DFT results

compound; symmetry; method; result
KV4O10; Cmcm; DFT (LDA); "unit-cell volume (Z = 4) 744.6 Å³; volume per atom 12.41 Å³"
Zn(OH)Br; Pna2_1; r2SCAN+rVV10; "unit cell volume 273.0 Å³; number of formula units Z 4"
GeSbSe3; R3m; DFT (LDA); "unit-cell volume (hexagonal axes, 15 atoms) 348.4 Å³; volume per atom 23.23 Å³"
Bi4Sb2S3; P-3m1; DFT (LDA); "unit cell volume 244.1 Å³; number of formula units Z 1"
BaSnS2; P2_1/c; HSE06+D3; unit-cell volume (16 atoms) 452.8 Å³
CuIn2AsSe2; I-4m2; PET-OMAD-S (machine-learned potential); "unit cell volume (12 atoms) 305.3 Å³; volume per atom 25.44 Å³"
HfTiZn; P4/nmm; DFT-r2SCAN; "cell volume V 107.6 Å³; number of atoms in the cell 6"
CaPd2InGa; P4/nmm; PET-OMat-S (machine-learned potential); "conventional cell volume (Z = 2) 209.9 Å³; volume per atom 20.99 Å³"
BiSbSe3; R3m; PBE+D3(BJ); "unit-cell volume (hexagonal axes) 407.9 Å³; number of formula units Z 3"
NiGeF4; C2/c; PET-OMat-S (machine-learned potential); "cell volume 313.2 Å³; number of formula units Z 4"
AlH3; R-3c; OFR2; cell volume (hexagonal axes, 24 atoms) 195.6 Å³
Pt3Au2; P-3m1; PET-OMAD-S (machine-learned potential); unit cell volume (5 atoms) 78.85 Å³